{"formula": "Ru2CoNiSi4", "sg": "Cmmm", "case": "+1% biaxial strain in the (010) plane", "xc": "DFT-LDA", "remark": "doubtful: the average over energy may be far from the value at the Fermi level itself, and can even change the other way", "density of states within about 0.2 eV of the Fermi level [states/eV per atom]": 0.645}
{"formula": "Cu₂Ni₅Mo", "sg": "I4/mmm, #139", "xc": "r2SCAN meta-GGA", "states at the Fermi level per eV per atom of its element (Mo 4d)": 1.50, "states at the Fermi level per eV per atom of its element (Ni 3d)": 0.82, "states at the Fermi level per eV per atom of its element (Cu 3d)": 0.29}
{"formula": "Sn₅P₆O₂₄", "sg": "R3̄, #148", "xc": "r2SCAN meta-GGA", "hole mass (in the ab plane) [m_e]": 9.6, "hole mass (along c) [m_e]": 1.4}
{"formula": "In₃AgP₂Se₂", "sg": "P4̄m2, #115", "case": "P-on-Se antisite defect", "xc": "r2SCAN+rVV10 with HSE06 band edges", "transition level above valence band (+1/0) [eV]": 0.03, "transition level below conduction band (+1/0) [eV]": 0.91, "transition level above valence band (0/-1) [eV]": 0.46, "transition level below conduction band (0/-1) [eV]": 0.48}
{"formula": "BiIn₄", "sg": "P3̄m1, #164", "xc": "MACE-MPA-0 (machine-learned potential)", "bulk modulus [GPa]": 32}
{"formula": "NiSiBO₄", "sg": "I4̄, #82", "case": "u: 6.0, double counting: following, bands: r2scan, kelvin: 600", "xc": "r2SCAN+DMFT at 600 K with U = 6 eV, paramagnetic", "paramagnet's gap by DMFT [eV]": 3.4, "paramagnet's largest lasting local moment along one axis by DMFT [μB]": 0.97, "largest instantaneous local moment along one axis by DMFT [μB]": 1.03}
{"formula": "Ba(AsF6)(BF4)", "sg": "Pnma", "case": "(001) surface, ending in half a plane of F over 2 F, As, half a plane of F and 2 F", "xc": "r2SCAN meta-GGA", "outer atoms move out from slab middle (F) [Å]": -1.26}
{"formula": "Ce₂TlCs₃Te₆", "sg": "C2/m, #12", "xc": "r2SCAN+rVV10", "energy above hull [meV/atom]": 65, "cohesive energy [eV/atom]": 3.66, "density [g/cm³]": 5.48, "formation energy with spin-orbit coupling [eV/atom]": -1.286}
{"formula": "PaCe₃Li₃S₈", "sg": "R3̄m, #166", "xc": "r2SCAN meta-GGA", "sizes of spin moments (with spin-orbit coupling, Ce) [μB]": 1.00, "sizes of spin moments (with spin-orbit coupling, Pa) [μB]": 0.75, "net spin moment (with spin-orbit coupling) [μB per formula unit]": 3.90}
{"formula": "HfNiCl₆", "sg": "P3̄1c, #163", "case": "at 600 kelvin", "xc": "r2SCAN+U+rVV10", "frequency below which heat is carried (50%) [cm-1]": 37, "frequency below which heat is carried (90%) [cm-1]": 73}
{"formula": "Os₄Cd₃CuO₁₄", "sg": "C2, #5", "xc": "r2SCAN+U", "density [g/cm³]": 8.86}
{"formula": "BiLi₉Sb₂", "sg": "Immm, #71", "xc": "GW (G0W0@r2SCAN)", "remark": "doubtful: the k-mesh, or the interpolation on it, may be too coarse", "theoretical band gap [eV]": 1.10}